Computed values

Task: estimate the HSE06 result for SnAgPr (P6₃mc, no. 186).
Answer: σ/τ at zero doping and T = 300 K 55 ×10¹⁸ per Ω m s, σ/τ at zero doping and T = 600 K 56 ×10¹⁸ per Ω m s and σ/τ at zero doping and T = 900 K 58 ×10¹⁸ per Ω m s